With DFT (r2SCAN), we obtain for Zr6Ga2B [P-62m] an avg. Bader charge (Zr) of 0.92 e, an avg. Bader charge (Ga) of -1.69 e and an avg. Bader charge (B) of -2.11 e.